First-principles data

WC run on MgCu2WN4 (space group I-42m) finished: unit cell volume = 191.7 Å³, number of formula units Z = 2, volume per atom = 11.98 Å³
HSE06 run on AlGa2B2P5 (space group Imm2) finished: unit cell volume (20 atoms) = 329.7 Å³, volume per atom = 16.48 Å³
r2SCAN run on ordered Ta0.25Nb0.75 (space group Fm-3m) finished: unit cell volume = 288.6 Å³, number of atoms in the cell = 16, volume per atom = 18.04 Å³
r2SCAN run on NaRhSe2 (space group R3m) finished: unit cell volume (hexagonal axes) = 267.9 Å³, number of atoms in the cell = 12
PET-OMat-S (machine-learned potential) run on Zr2PtNiGe2 (space group P-4m2) finished: unit cell volume = 110.8 Å³, number of formula units Z = 1
PET-OMat-S (machine-learned potential) run on AgHg2InSe4 (space group Cm) finished: unit cell volume (16 atoms) = 478.8 Å³
HSE06 run on La2MgHfO6 (space group R-3) finished: unit cell volume (hexagonal axes, 30 atoms) = 391.5 Å³, volume per atom = 13.05 Å³
LDA run on Ge4Te7Se (space group P3m1) finished: unit cell volume = 310.7 Å³, number of formula units Z = 1, volume per atom = 25.89 Å³
r2SCAN+D3(BJ)-ATM run on CaGa2S4 (space group Cccm) finished: unit cell volume (28 atoms) = 609.4 Å³
PBE run on Ti4PtSi3 (space group Pm) finished: unit cell volume (Z = 1) = 125.6 Å³
PBE run on cubic double perovskite MgSr2TeO6 (space group Fm-3m) finished: unit cell volume (Z = 4) = 514.7 Å³
MACE-MPA-0 (machine-learned potential) run on Cd2LaTaN4 (space group I-4m2) finished: unit cell volume (Z = 2) = 229.2 Å³
r2SCAN run on FeSi-type PtAl finished: unit cell volume (Z = 4) = 116.1 Å³, volume per atom = 14.51 Å³
r2SCAN+U run on KBaMnFeVO5(PO4) (space group C2/m) finished: unit cell volume (60 atoms) = 875.4 Å³, volume per atom = 14.59 Å³
PBEsol run on defect chalcopyrite HgGa2S4 finished: unit cell volume = 311.2 Å³, number of atoms in the cell = 14
BLYP run on delafossite CuInO2 (space group R-3m) finished: unit cell volume (hexagonal axes, Z = 3) = 177.1 Å³, volume per atom = 14.76 Å³
optB86b-vdW run on L21 Fe2MnSi finished: unit cell volume = 171.5 Å³, number of formula units Z = 4
r2SCAN run on BaH2 (space group Pnma) finished: unit cell volume (12 atoms) = 222.0 Å³
PBEsol run on InGaS3 (space group R32) finished: unit cell volume (hexagonal axes, 30 atoms) = 599.2 Å³
PBEsol run on Y3Au2Ag3 (space group P-62m) finished: unit cell volume = 174.8 Å³, number of atoms in the cell = 8
MACE-MPA-0 (machine-learned potential) run on SrCaMg4As2P2 (space group Cmmm) finished: unit cell volume = 468.5 Å³, number of atoms in the cell = 20
PBE run on Mo5B2P (space group I4/mcm) finished: unit cell volume = 399.7 Å³, number of formula units Z = 4
HSE06 run on ZrTiB (space group Cm) finished: unit cell volume (Z = 4) = 179.6 Å³, volume per atom = 14.97 Å³
r2SCAN run on UGeTe (space group P4/nmm) finished: unit cell volume = 155.2 Å³, number of formula units Z = 2, volume per atom = 25.87 Å³